Calculated properties

| Crystal | Space group | Theory | Result |
|---|---|---|---|
| V₂BC | Amm2 | DFT-PBEsol | unit cell volume (Z = 2) 67.40 Å³ |
| Si₂SnGe | P-4m2 | DFT-r2SCAN | volume of the conventional unit cell 96.64 Å³; number of formula units Z 1 |
| 2H-CuGaO2 | P63/mmc | MACE-MPA-0 (machine-learned potential) | conventional cell volume (Z = 2) 91.82 Å³ |
| TiWVC₃ | P3m1 | PET-OMAD-S (machine-learned potential) | conventional cell volume 57.73 Å³; number of atoms in the cell 6; volume per atom 9.622 Å³ |
| TaMo₅N₉ | Cm | DFT-r2SCAN | unit-cell volume (Z = 4) 660.0 Å³ |
| gamma-MoC | P-6m2 | OFR2 | unit-cell volume 20.64 Å³; number of atoms in the cell 2 |
| Cs₂Ge₂SiO₇ | C2/c | r2SCAN+rVV10 | cell volume V (Z = 4) 829.9 Å³ |
| ZrRu2O7 | P2/c | r2SCAN+rVV10 | unit cell volume 853.6 Å³; number of formula units Z 8 |